BiCd4O(BO3)3 [No. 8] / DFT (r2SCAN) / calculated electronic band gap Eg in the nonpolar reference state: 2.23 eV